r2SCAN+rVV10 with independent particles and HSE06's gap, at long wavelengths run on trigonal Ga2SnS3 (P3m1) finished: Δn(ω→0) in the IPA = 0.150, index of refraction n(λ → ∞) at the independent-particle level = 2.58
r2SCAN with independent particles and HSE06's gap, at long wavelengths run on CaNb2O4 (Pbcm) finished: Δn(ω→0) in the IPA = 0.845, index of refraction n(λ → ∞) at the independent-particle level = 2.74